{"formula": "AlCu3Y2Ge4", "sg": "P-4m2, #115", "xc": "r²SCAN", "450 nm reflectance [%]": 52, "550 nm reflectance [%]": 54, "633 nm reflectance [%]": 54, "650 nm reflectance [%]": 54}
{"formula": "SnIn2Mg5", "sg": "I4/mmm, #139", "xc": "r²SCAN", "450 nm reflectance [%]": 81, "550 nm reflectance [%]": 80, "633 nm reflectance [%]": 77, "650 nm reflectance [%]": 77}